Computed values

Formula & Space group & Functional & Result \\
\hline
RbInTe$_2$ & I4/mcm & r2SCAN and r2SCAN+rVV10 & electronic dielectric constant 6.42; ε$_{ion}$ 3.02; refr. index 2.53; birefringence 0.427; electronic zero-frequency reflectivity R(0) 0.188; electronic polarizability α$_e$ 22.1 Å³ per formula unit \\
OsSbSe & P2$_1$/c & HSE06 & electronic dielectric constant 15.2; refr. index 3.90; birefringence 0.126; electronic zero-frequency reflectivity R(0) 0.350; electronic polarizability α$_e$ 11.9 Å³ per formula unit \\
SnMoF$_6$ & C2/m & HSE06 & electronic dielectric constant 2.58; refr. index 1.60; birefringence 0.017; electronic zero-frequency reflectivity R(0) 0.054; electronic polarizability α$_e$ 12.3 Å³ per formula unit \\
Li$_3$Gd(BO$_3$)$_2$ & P2$_1$/c & r2SCAN and HSE06 & electronic dielectric constant 2.75; ε$_{ion}$ 4.84; refr. index 1.66; birefringence 0.066; electronic zero-frequency reflectivity R(0) 0.061; electronic polarizability α$_e$ 11.0 Å³ per formula unit \\